Y3Rh2ZnIn3 [P-62m] by PBEsol -> unit-cell volume (Z = 1) 186.7 Å³
GaOsTi [P6₃/mmc] by PBE -> unit-cell volume 90.06 Å³, number of formula units Z 2
PdNa₂F₄ [P2₁/c] by r²SCAN+rVV10 -> unit-cell volume 183.3 Å³, number of formula units Z 2, volume per atom 13.09 Å³
SrCu₂Se₂O₆Cl₂ [P2₁] by r²SCAN+U -> unit-cell volume 416.8 Å³, number of atoms in the cell 26, volume per atom 16.03 Å³